- silicon(IV) oxide (space group Pna2$_1$, no. 33): PBEsol conventional cell volume (Z = 4) 182.5 Å³
- NbTiCN (space group P3m1): SevenNet-0 (machine-learned potential) conventional cell volume (4 atoms) 43.23 Å³, volume per atom 10.81 Å³
- half-Heusler GdPdBi: r2SCAN conventional cell volume (Z = 4) 304.6 Å³, volume per atom 25.39 Å³
- PbZnTe$_2$ (space group P-6m2, no. 187): rev-vdW-DF2 conventional cell volume (8 atoms) 308.3 Å³
- gadolinium orthoborate (space group P2$_1$/c, no. 14): PBE conventional cell volume (Z = 4) 204.0 Å³, volume per atom 10.20 Å³
- oP10-iron tetraboride: PBEsol conventional cell volume 70.25 Å³, number of atoms in the cell 10, volume per atom 7.025 Å³
- Bi$_3$InS$_6$ (space group R3m, no. 160): HSE06+D3 conventional cell volume (hexagonal axes) 714.6 Å³, number of atoms in the cell 30
- KNb2CS2 (space group P-3m1): r2SCAN conventional cell volume (Z = 1) 102.2 Å³
- Cu2MgInSe4 (space group I-4): r2SCAN conventional cell volume (Z = 2) 381.3 Å³, volume per atom 23.83 Å³
- Zn$_2$SeTe (space group I-42d, no. 122): Stillinger-Weber (force field) conventional cell volume (16 atoms) 409.7 Å³
- PdVF$_6$ (space group P-1, no. 2): r2SCAN+U conventional cell volume 103.2 Å³, number of formula units Z 1
- dichromium tritelluride (space group R-3, no. 148): r2SCAN+rVV10 conventional cell volume (hexagonal axes, Z = 6) 754.5 Å³
- Sc$_3$Ru$_2$Ni (space group P4/mmm, no. 123): r2SCAN conventional cell volume (Z = 1) 96.42 Å³
- Ti$_3$Ta$_2$Nb$_3$C$_4$ (space group P3m1, no. 156): PBEsol conventional cell volume 160.1 Å³, number of atoms in the cell 12, volume per atom 13.34 Å³
- dicalcium germanate (space group Ama2, no. 40): rigid-ion Morse (force field) conventional cell volume (28 atoms) 381.3 Å³
- Ga$_3$NPSb (space group Cm, no. 8): MACE-MPA-0 (machine-learned potential) conventional cell volume (12 atoms) 236.0 Å³
- CuIn2PSe2 (space group I-4m2): Hartree-Fock conventional cell volume (12 atoms) 331.2 Å³, volume per atom 27.60 Å³
- C$_8$H$_8$ClN$_3$S (space group P-1, no. 2): r2SCAN+rVV10 conventional cell volume (42 atoms) 452.8 Å³
- Ba$_8$Au$_2$S (space group C2/m, no. 12): r2SCAN conventional cell volume 1127 Å³, number of formula units Z 2
- Ce(SO$_4$)$_2$·4H$_2$O (space group Fddd, no. 70): r2SCAN+rVV10 conventional cell volume (184 atoms) 1792 Å³
- BaAg$_2$GeSi (space group I4mm, no. 107): r2SCAN conventional cell volume 223.2 Å³, number of formula units Z 2
- Na$_2$Ga$_2$GeS$_6$ (space group Fdd2, no. 43): r2SCAN+D3 conventional cell volume (Z = 8) 2029 Å³
- B1 zirconium(III) nitride: PET-MAD-S 1.6 (machine-learned potential) conventional cell volume 97.33 Å³, number of atoms in the cell 8
- Eu$_3$TcO$_6$ (space group R-3, no. 148): r2SCAN conventional cell volume (hexagonal axes) 897.0 Å³, number of formula units Z 6